perovskite YTiO3 [Pnma] by PBEsol -> volume of the unit cell 225.4 Å³, number of atoms in the cell 20
Ba2PbPaS6 [P21/c] by r²SCAN+rVV10 -> volume of the unit cell 559.2 Å³, number of formula units Z 2
LiInGeS4 [I-4] by GAM -> volume of the unit cell (Z = 2) 350.8 Å³
MgAgSb [C2/m] by r2SCAN -> volume of the unit cell 817.6 Å³, number of atoms in the cell 36
cinnabar CdTe [P3121] by PBEsol -> volume of the unit cell (Z = 3) 182.9 Å³
ordered In1.5Al0.5NAs [Pmm2] by r²SCAN-L -> volume of the unit cell (8 atoms) 159.1 Å³
TlAgMnSnCl6 [R3] by PBEsol -> volume of the unit cell (hexagonal axes) 770.8 Å³, number of atoms in the cell 30
CdZnSe2 [P-4m2] by PBEsol -> volume of the unit cell 100.7 Å³, number of formula units Z 1
Ta3Nb3Zn4 [Amm2] by PBE -> volume of the unit cell (20 atoms) 332.8 Å³
CoBeB [Pnma] by PBE -> volume of the unit cell 99.24 Å³, number of formula units Z 4
CaBeC [P42/mmc] by r²SCAN+rVV10 -> volume of the unit cell (6 atoms) 88.02 Å³
Rb2Na4Ni2O5 [Pnnm] by r²SCAN+rVV10 -> volume of the unit cell (Z = 2) 405.9 Å³
InAgO [P4/mmm] by WC -> volume of the unit cell (3 atoms) 51.45 Å³
CaAuCuGe2 [I-4m2] by LDA -> volume of the unit cell 180.9 Å³, number of formula units Z 2
V5S4Se6 [P3m1] by rev-vdW-DF2 -> volume of the unit cell 276.4 Å³, number of formula units Z 1
Pd3Pt4Sn [Pmma] by r2SCAN -> volume of the unit cell 250.1 Å³, number of formula units Z 2
LiTlZn2O4 [I-42m] by r2SCAN -> volume of the unit cell (16 atoms) 202.4 Å³, volume per atom 12.65 Å³
LiCu2SbO4 [C2/c] by r2SCAN -> volume of the unit cell (Z = 4) 376.6 Å³, volume per atom 11.77 Å³
Li3BaTcN3 [R-3] by r2SCAN -> volume of the unit cell (hexagonal axes) 613.9 Å³, number of formula units Z 6
ordered CuGaSe1.5S0.5 [C2] by HSE06 -> volume of the unit cell (16 atoms) 341.0 Å³
Pd10ZnAg [C2/m] by r2SCAN -> volume of the unit cell 359.0 Å³, number of atoms in the cell 24
TiHf2TaSe8 [P2/m] by r²SCAN+D3(BJ) -> volume of the unit cell 283.1 Å³, number of atoms in the cell 12, volume per atom 23.59 Å³
MgTaIrZn [F-43m] by r2SCAN -> volume of the unit cell 244.0 Å³, number of atoms in the cell 16
InGa2B2Sb5 [R3m] by MACE-MPA-0 (machine-learned potential) -> volume of the unit cell (hexagonal axes, Z = 3) 783.9 Å³, volume per atom 26.13 Å³
RbCoSiO4 [Pnma] by PBE+U -> volume of the unit cell (28 atoms) 461.7 Å³, volume per atom 16.49 Å³
SiGe5N8 [R-3m] by MACE-MPA-0 (machine-learned potential) -> volume of the unit cell (hexagonal axes) 415.6 Å³, number of formula units Z 3
HfNbGe2 [Imm2] by PBEsol -> volume of the unit cell 150.8 Å³, number of atoms in the cell 8
Mg3Au2In [P4/mmm] by r2SCAN -> volume of the unit cell (Z = 1) 115.5 Å³, volume per atom 19.25 Å³
YBiSc2(BO3)4 [P1] by r2SCAN -> volume of the unit cell 229.4 Å³, number of atoms in the cell 20
wurtzite AlSb [P63mc] by r²SCAN+D3(BJ) -> volume of the unit cell (Z = 2) 116.0 Å³
LuAu2 [I4/mmm] by r²SCAN+rVV10 -> volume of the unit cell (Z = 2) 116.7 Å³
W2Al [I4/mmm] by PBEsol -> volume of the unit cell (6 atoms) 92.33 Å³